DFT results

Ba2B4Se13 [P21/c], B-site vacancy, 4e site (0.48, 0.73, 0.4) | r²SCAN with HSE06 band edges (remark: further charges may be stable) | E(+/0) - E_VBM: 0.70 eV | E_CBM - E(+/0): 1.55 eV | E(0/-) - E_VBM: 1.06 eV | E_CBM - E(0/-): 1.19 eV | E(-/2-) - E_VBM: 1.72 eV | E_CBM - E(-/2-): 0.53 eV
Sr4Cu2O7 [P21/c], Li on Sr's site, site 4e at 0.29 0.22 0.21 | hybrid DFT (HSE06) (remark: further charges may be stable) | E(+/-) - E_VBM: 0.73 eV | E_CBM - E(+/-): 1.45 eV
α-Mg2V2O7, Mg antisite on the vanadium site, 4e site (0.36, 0.74, 0.03) | hybrid DFT (HSE06) (remark: further charges may be stable) | E(-/2-) - E_VBM: 3.30 eV | E_CBM - E(-/2-): 1.48 eV | E(2-/3-) - E_VBM: 3.61 eV | E_CBM - E(2-/3-): 1.18 eV
Ta4Co5As5 [I-4], C on As's site, site 8g at 0.09 0.21 0.75 | r²SCAN with HSE06 band edges | E(+/0) - E_VBM: 0.56 eV | E_CBM - E(+/0): 1.32 eV | E(0/-) - E_VBM: 1.09 eV | E_CBM - E(0/-): 0.79 eV
Cd4TeSeS2 [I-42m], N replacing Te | r²SCAN+rVV10 with HSE06 band edges | E(0/-) - E_VBM: 0.09 eV | E_CBM - E(0/-): 1.50 eV
Ag2BeSiSe4 [I-4], Se-site vacancy | r²SCAN with HSE06 band edges | E(2+/0) - E_VBM: 0.55 eV | E_CBM - E(2+/0): 1.89 eV | E(0/-) - E_VBM: 2.02 eV | E_CBM - E(0/-): 0.42 eV | E(-/2-) - E_VBM: 2.29 eV | E_CBM - E(-/2-): 0.15 eV
CdZn3O4 [Pmn21], In replacing Cd | r²SCAN with HSE06 band edges (remark: further charges may be stable) | E(+/0) - E_VBM: 1.96 eV | E_CBM - E(+/0): 0.02 eV
Li2GeO3 [Cmc21], Li-site vacancy | hybrid DFT (HSE06) (remark: further charges may be stable) | E(+/0) - E_VBM: 0.89 eV | E_CBM - E(+/0): 4.78 eV | E(0/-) - E_VBM: 1.38 eV | E_CBM - E(0/-): 4.29 eV
Lu2SiO5 [P21/c], Mg replacing Lu, 4e site (0.03, 0.12, 0.23) | r²SCAN with HSE06 band edges (remark: further charges may be stable) | E(0/-) - E_VBM: 0.98 eV | E_CBM - E(0/-): 5.37 eV
Y3CuGeS7 [P63], Mg replacing Cu | r²SCAN with HSE06 band edges | E(+/-) - E_VBM: 2.48 eV | E_CBM - E(+/-): 0.38 eV
Ca5Si2N6 [C2/m], interstitial N | hybrid DFT (HSE06) (remark: further charges may be stable) | E(-/3-) - E_VBM: 2.29 eV | E_CBM - E(-/3-): 1.43 eV
Dy2O3 [Ia-3], interstitial W | DD-RSH-CAM (remark: further charges may be stable; 4f levels left out) | E(6+/5+) - E_VBM: 1.82 eV | E_CBM - E(6+/5+): 5.09 eV | E(5+/4+) - E_VBM: 2.60 eV | E_CBM - E(5+/4+): 4.31 eV | E(4+/3+) - E_VBM: 2.91 eV | E_CBM - E(4+/3+): 4.00 eV
Mg3HgS4 [P-43m], Cr replacing Mg | r²SCAN with HSE06 band edges (remark: further charges may be stable) | E(2+/+) - E_VBM: 0.77 eV | E_CBM - E(2+/+): 2.21 eV | E(+/0) - E_VBM: 1.61 eV | E_CBM - E(+/0): 1.37 eV
half-Heusler YPdBi, Bi-site vacancy | r²SCAN with HSE06 band edges | E(+/0) - E_VBM: 0.08 eV | E_CBM - E(+/0): 0.22 eV
Zn3(AsO4)2 [P21/c], O-site vacancy, 4e site (0.28, 0.64, 0.47) | DD-RSH-CAM (remark: further charges may be stable) | E(2+/0) - E_VBM: 3.93 eV | E_CBM - E(2+/0): 2.80 eV
WMoS4 [P-6m2], F replacing S, 2g (0, 0, 0.38) | r²SCAN+rVV10 with HSE06 band edges | E(+/0) - E_VBM: 0.50 eV | E_CBM - E(+/0): 0.87 eV | E(0/-) - E_VBM: 1.36 eV | E_CBM - E(0/-): 0.01 eV
Ra2In2O5 [Ima2], O-site vacancy, 8c position, (x, y, z) = (0.01, 0.75, 0.25) | hybrid DFT (HSE06) (remark: further charges may be stable) | E(2+/+) - E_VBM: 1.83 eV | E_CBM - E(2+/+): 0.06 eV | E(+/0) - E_VBM: 1.87 eV | E_CBM - E(+/0): 0.01 eV
Li3P7 [P212121], Ge replacing P, Wyckoff site 4a, x = 0.03, y = 0.94, z = 0.57 | hybrid DFT (HSE06) (remark: further charges may be stable) | E(0/-) - E_VBM: 0.45 eV | E_CBM - E(0/-): 2.09 eV
MgHgZn2S4 [I-42m], Al replacing Zn | hybrid DFT (HSE06) | E(+/0) - E_VBM: 2.65 eV | E_CBM - E(+/0): 0.03 eV
Cd2TeSe [P-4m2], interstitial H | hybrid DFT (HSE06) | E(+/0) - E_VBM: 1.34 eV | E_CBM - E(+/0): 0.01 eV
LaBi3Te6 [P21/m], interstitial Bi | hybrid DFT (HSE06) (remark: further charges may be stable) | E(3+/2+) - E_VBM: 0.46 eV | E_CBM - E(3+/2+): 0.67 eV | E(2+/+) - E_VBM: 0.51 eV | E_CBM - E(2+/+): 0.62 eV
double perovskite Ca2ScSbO6, Li replacing Ca | r²SCAN with HSE06 band edges (remark: further charges may be stable) | E(0/-) - E_VBM: 1.14 eV | E_CBM - E(0/-): 4.64 eV
tetragonal Ba2YTaO6, Ta-site vacancy | hybrid DFT (HSE06) | E(3+/-) - E_VBM: 1.76 eV | E_CBM - E(3+/-): 3.31 eV | E(-/5-) - E_VBM: 2.15 eV | E_CBM - E(-/5-): 2.91 eV
Cu2Ga2Te3S [C2], interstitial H | r²SCAN+rVV10 with HSE06 band edges | E(+/-) - E_VBM: 0.70 eV | E_CBM - E(+/-): 0.77 eV